SevenNet-l3i5 (machine-learned potential) gives Ru2Ni (P63/mmc) a volume of the unit cell (6 atoms) of 80.16 Å³.

PBE+D3(BJ) gives Nb2WMoS8 (Cm, No. 8) a conventional cell volume of 424.5 Å³ and a number of formula units Z of 2.

MACE-MPA-0 (machine-learned potential) gives Ti2CrCN2 (P3m1, No. 156) a cell volume of 54.62 Å³, a number of atoms in the cell of 6 and a volume per atom of 9.103 Å³.

PBE gives Ba2OI2 (Cmmm, No. 65) a unit-cell volume (10 atoms) of 365.2 Å³ and a volume per atom of 36.52 Å³.

r²SCAN predicts that CsTiO6Cl (P312, No. 149) has a cell volume V (Z = 1) of 138.9 Å³ and a volume per atom of 15.44 Å³.

r²SCAN gives LiPd2Sb (Fm-3m) a unit cell volume of 254.9 Å³ and a number of formula units Z of 4.

r²SCAN gives InN (F-43m, No. 216) a unit cell volume of 125.3 Å³, a number of atoms in the cell of 8 and a volume per atom of 15.66 Å³.

r²SCAN+rVV10 predicts that Cs2K2Mg3F10 (Cmce, No. 64) has a cell volume V (68 atoms) of 1085 Å³.

MACE-MPA-0 (machine-learned potential) predicts that SrAuBi2 (P4/nmm, No. 129) has a unit cell volume (8 atoms) of 238.0 Å³.

r²SCAN predicts that ScPt2Ga (P4/mmm, No. 123) has a unit cell volume (4 atoms) of 65.01 Å³.

PBE gives thenardite (Na2SO4) a unit-cell volume of 739.2 Å³ and a number of atoms in the cell of 56.

PBEsol predicts that alpha-NaCoO2 has a cell volume V (hexagonal axes, Z = 3) of 111.3 Å³.